Simulation summary

- Ir₄Sb₄TeS₃ in R3: MS-B86bl cell volume (hexagonal axes, 36 atoms) 698.1 Å³, volume per atom 19.39 Å³
- GaIn₄P₂As₃ in Imm2: HSE06 unit-cell volume 523.8 Å³, number of formula units Z 2
- Ru₄IrCu₃Al₈ in Amm2: optPBE-vdW unit cell volume (Z = 2) 435.7 Å³, volume per atom 13.62 Å³
- LiFe₆SnGe₃ in R3m: PBE unit cell volume (hexagonal axes) 453.2 Å³, number of formula units Z 3
- ScIn3O3 in P4/mmm: r2SCAN volume of the unit cell 110.8 Å³, number of formula units Z 1
- SnWO₅ in Pm: PBE unit cell volume (Z = 1) 96.96 Å³
- Bi(OH)₂F in Pmmn: r²SCAN+D4 unit cell volume 128.8 Å³, number of formula units Z 2
- RbNaBi₂O₄ in C2: r2SCAN cell volume V 323.5 Å³, number of atoms in the cell 16
- Y₂ZnNiSe₅ in C2/m: r²SCAN+rVV10 volume of the unit cell (Z = 4) 909.7 Å³
- HfZrTi₂O₈ in Pmmm: SevenNet-0+D3(BJ) (machine-learned potential) conventional cell volume (12 atoms) 140.6 Å³
- MgCd₂Te₃ in Cc: r²SCAN+rVV10 unit cell volume 820.1 Å³, number of formula units Z 4
- TiNiSb in P4/nmm: HSE06 unit cell volume 98.28 Å³, number of atoms in the cell 6, volume per atom 16.38 Å³
- CaMgSi in Pnma: LDA cell volume V 258.7 Å³, number of atoms in the cell 12
- Y₂O₃ in P4̄m2: PBEsol cell volume V (Z = 1) 76.61 Å³
- cinnabar-type HgTe: LDA (remark: doubtful: it relaxed to a cell whose proportions differ from the given one's by over 8%) volume of the unit cell (Z = 3) 157.2 Å³
- PbSiGe₂ in P4̄m2: PBEsol unit-cell volume 103.5 Å³, number of atoms in the cell 4
- CaRu₂Ga₂ in I4/mmm: r2SCAN volume of the conventional unit cell (10 atoms) 180.7 Å³, volume per atom 18.07 Å³
- BiSbSeTe₂ in C2/m: PBE+D3 conventional cell volume 652.9 Å³, number of atoms in the cell 20
- PbSnPAs in R3m: PBE+D3(BJ) cell volume V (hexagonal axes) 388.2 Å³, number of formula units Z 3
- YAlN₂ in P3m1: AM05 conventional cell volume (Z = 2) 112.9 Å³, volume per atom 14.11 Å³
- CoPtFe₆ in P6̄m2: r2SCAN (remark: not the ground state) unit cell volume 100.5 Å³, number of formula units Z 1
- BaSrZr2O6 in Fm-3m: CHGNet 0.3.0 (machine-learned potential) conventional cell volume (40 atoms) 604.4 Å³
- Co₃Zn in P4/mmm: r2SCAN conventional cell volume 45.72 Å³, number of atoms in the cell 4
- In₄BSb₅ in R3m: SevenNet-0 (machine-learned potential) unit-cell volume (hexagonal axes) 978.5 Å³, number of formula units Z 3, volume per atom 32.62 Å³